DFT results

Task: estimate the r²SCAN+rVV10 result for the magnesium gallium telluride Mg₂Ga₂Te₅ (space group P3̄m1).
Answer: in-plane (ab) electron effective mass 0.11 m_e and me*[001] 0.19 m_e

Q: What does r²SCAN+rVV10 shifted to the HSE06 gap give for C₂₄H₂₀Mn₃N₁₀O₁₀ (space group P1̄)?
A: The threshold energy for direct absorption of 1 per micrometer is 3.01 eV, the computed offset of the absorption onset above the band gap is 0.08 eV, the threshold energy for direct absorption of 10 per micrometer is 4.88 eV, the 589 nm absorption coefficient due to k-conserving transitions is 0.00 per μm and the theoretical maximum power conversion efficiency of a 0.5 μm thick solar cell from direct absorption is 4.3 %.

Task: estimate the DFT-r2SCAN result for the Cr-Ir-Al compound CrIrAl₂ (space group Fm3̄m).
Answer: Cr-3d N(EF) per eV per Cr atom 0.63, Ir-5d N(EF) per eV per Ir atom 0.34 and Al-3p N(EF) per eV per Al atom 0.10

Task: estimate the r²SCAN+U result for the iron tantalum molybdenum oxide FeTaMoO₆ (space group P4₂nm).
Answer: electric field gradient (EFG) Vzz at iron nuclei 14.8 ×10²¹ V/m², η of the EFG at Fe 0.19, electric field gradient (EFG) Vzz at tantalum nuclei -23.9 ×10²¹ V/m², η of the EFG at Ta 0.77, Ta quadrupolar coupling constant CQ (absolute value) 1830 MHz and maximum tantalum nuclear quadrupole resonance (NQR) frequency 368 MHz